Simulation summary

Rb2CaHf3O8 in R3m by r2SCAN shifted to the HSE06 gap => long-wavelength refractive index 1.77, high-frequency dielectric constant 3.13, refractive index at 589 nm 1.79, long-wavelength birefringence 0.116, 589 nm birefringence 0.124, Abbe no. 42
CaRuF₆ in R3̄, #148 by r2SCAN shifted to the HSE06 gap => long-wavelength refractive index 1.56, high-frequency dielectric constant 2.45, refractive index at 589 nm 1.60, long-wavelength birefringence 0.023, 589 nm birefringence 0.035, energy at which direct absorption first reaches 1 per micrometre 2.53 eV